Formula	Space group	Method	Total spin moment M_spin with spin–orbit coupling (SOC) [μB per formula unit]
Sc4CuC2Sb	P-6m2	DFT (r2SCAN)	0.87
AuLa6Si2	Immm	DFT (r2SCAN)	0.49
Pu2LaRb3O9	P3m1	DFT (r2SCAN)	1.88
Ru3Ta2	I4/mmm	DFT (r2SCAN)	0.37
Co2Te	Cmcm	r2SCAN+rVV10	3.11
Rb2AlTe3O12	R-3m	DFT (r2SCAN)	1.00
Cu2BiO3	P2_1/c	DFT (r2SCAN)	0.99